DFT results

Compound, Space group, Functional, Effective density of states in the valence band at 300 K [cm⁻³], Energy separation to the next valence band of the same spin [eV], Energy separation between the spin-up and spin-down valence-band maxima [eV]
palladium iridium oxide (PdIr2O6), P321, DFT (r2SCAN), 2e+20, 0.00, 0.01